Computed values

Crystal; Symmetry; Case; Theory; Remark; Result
La₂Pd₃ZnGe₄ (lanthanum palladium zinc germanide); C222, No. 21; Sn on the Ge site (site 2 of 3), substitution level 1/12; GGA-PBEsol; -; DOS within ~0.4 eV of EF 0.419 states/eV per atom
Mn₁₂Si₅ (manganese silicide); R32, No. 155; -; GGA-PBEsol; -; "DOS within ~0.4 eV of EF 1.019 states/eV per atom; spin polarization near EF 6.17 %; largest atomic spin magnetic moment 1.707 Bohr magnetons"
Mg2RuGa; P63/mmc; Co substituting for Ru, 1 in 8; r²SCAN; -; DOS within ~0.4 eV of EF 0.537 states/eV per atom
LaCo₂Ge₂ (lanthanum cobalt germanide); I4/mmm, No. 139; -; DFT-LDA; -; DOS within ~0.4 eV of EF 0.857 states/eV per atom
famatinite-type Cu₃AsSe₄; -; Li on the Cu site (site 2 of 2), substitution level 1/12; GGA-PBEsol; -; DOS within ~0.4 eV of EF 0.383 states/eV per atom
Ta₂Mo₂Se₅Te₃; P3m1, No. 156; I on the Te site (site 1 of 3), substitution level 1/9; HSE; -; "DOS within ~0.4 eV of EF 0.208 states/eV per atom; largest atomic spin magnetic moment 0.485 Bohr magnetons"
Zr₄InC₂S; P-6m2, No. 187; neutral Zr on the In site, 32 atoms per supercell; r²SCAN; -; DOS within ~0.4 eV of EF 0.398 states/eV per atom
AuAg2GeSe4; I-4; -; optB88-vdW; -; DOS within ~0.4 eV of EF 0.506 states/eV per atom
C₁₈H₁₀Cl₂P₂O₄; P2₁/c, No. 14; -; rVV10; -; "DOS within ~0.4 eV of EF 0.079 states/eV per atom; arithmetic mean of the Voigt and Reuss shear moduli 6.59 GPa; Young's modulus E in the Hill approximation 17.00 GPa; ν (Hill average) 0.291"
TaTeSe3; Ama2; -; GGA-PBEsol; -; DOS within ~0.4 eV of EF 0.320 states/eV per atom
Hf₄ZrCN₄; I4mm, No. 107; O on the N site (site 1 of 4), substitution level 1/20; HSE; -; DOS within ~0.4 eV of EF 0.226 states/eV per atom
Sr₂AgHgBi₂ intermetallic; P3m1, No. 156; (0001) in-plane biaxial strain of +1.5%; GGA-PBEsol; -; "DOS within ~0.4 eV of EF 0.338 states/eV per atom; strain energy 2.151 meV/atom; ⟨σ∥⟩ (tension positive) 0.601 GPa"
CsCl-type VRu; -; Y on the vanadium site, substitution level 1/16; HSE; doubtful; DOS within ~0.4 eV of EF 0.889 states/eV per atom
GeNb2GaSb2; P-4m2; -; GGA-PBEsol; -; "DOS within ~0.4 eV of EF 0.366 states/eV per atom; max. Γ phonon freq. (computed cell) 257.3 cm⁻¹"
TaW₃Se₈ (tantalum tungsten selenide); P-6m2, No. 187; (0001) in-plane biaxial strain of -0.8%; r²SCAN; -; DOS within ~0.4 eV of EF 0.215 states/eV per atom
HfTiAl₂ intermetallic; P4/mmm, No. 123; Na on the Hf site, substitution level 1/8; BEEF-vdW; -; DOS within ~0.4 eV of EF 0.815 states/eV per atom
Pd₂AlCu intermetallic; Pmma, No. 51; periodic 4/4 multilayer; HSE; -; DOS within ~0.4 eV of EF 0.242 states/eV per atom
CaLa3Pt8; Cm; -; HSE12s; -; DOS within ~0.4 eV of EF 0.424 states/eV per atom
MgZr₂In₅ intermetallic; Pbam, No. 55; Pb on the In site (site 2 of 3), substitution level 1/20; HSE; -; DOS within ~0.4 eV of EF 0.380 states/eV per atom
Co2Pt2Ni3Al7; P4/mmm; +1% biaxial strain in the (001) plane; HSE; -; "DOS within ~0.4 eV of EF 0.288 states/eV per atom; strain energy 1.115 meV/atom; ⟨σ∥⟩ (tension positive) 1.504 GPa"
PtSi₂ (platinum silicide); Fm-3m, No. 225; -; r²SCAN; -; "DOS within ~0.4 eV of EF 0.264 states/eV per atom; max. Γ phonon freq. (computed cell) 415.7 cm⁻¹"
Ti₃InS₆ (titanium indium sulfide); P-3m1, No. 164; -; r2SCAN+rVV10; -; DOS within ~0.4 eV of EF 0.372 states/eV per atom
MgY₂In₉ intermetallic; P4/mmm, No. 123; neutral Y on the In site (site 1 of 4), 24 atoms per supercell; r2SCAN+SOC; -; DOS within ~0.4 eV of EF 0.463 states/eV per atom
GeSi3C3Sn; P3m1; -1% uniaxial strain along [0001]; r2SCAN+rVV10; -; DOS within ~0.4 eV of EF 0.108 states/eV per atom
V₂TaNb₂C₅ (vanadium tantalum niobium carbide); C2/m, No. 12; neutral H in an interstitial position, 30 atoms per supercell; TASK; -; DOS within ~0.4 eV of EF 0.376 states/eV per atom
Rh₃Ni₃Cu₂Al₈ intermetallic; P4/mmm, No. 123; -; GGA-PBEsol; -; "DOS within ~0.4 eV of EF 0.381 states/eV per atom; arithmetic mean of the Voigt and Reuss shear moduli 79.15 GPa; Young's modulus E in the Hill approximation 206.4 GPa; single-crystal elastic constant C11 305.3 GPa; single-crystal elastic constant C12 73.21 GPa; single-crystal elastic constant C13 148.8 GPa"
Zr5TiC6; P-1; -; BEEF-vdW; -; DOS within ~0.4 eV of EF 0.160 states/eV per atom
Sr2CaCu3O6; C2/m; -; GAM; -; "DOS within ~0.4 eV of EF 0.291 states/eV per atom; mixing enthalpy with respect to P4/mmm SrCuO₂ and P4/mmm CaCuO₂ 7.639 meV/atom"
MgRhPdZn; F-43m; Cd substituting for Mg, 1 in 8; BEEF-vdW; -; DOS within ~0.4 eV of EF 0.316 states/eV per atom
Si₃As₄; Fd-3m, No. 227; -; GGA-PBEsol; -; DOS within ~0.4 eV of EF 0.437 states/eV per atom
Sr₂MgAg₄Ga₃ intermetallic; P-4m2, No. 115; neutral Mg on the Ag site (site 1 of 3), 30 atoms per supercell; optB88-vdW; -; DOS within ~0.4 eV of EF 0.513 states/eV per atom
1T-TiTe₂; -; In on the Ti site, substitution level 1/9; r2SCAN+SOC; -; DOS within ~0.4 eV of EF 0.451 states/eV per atom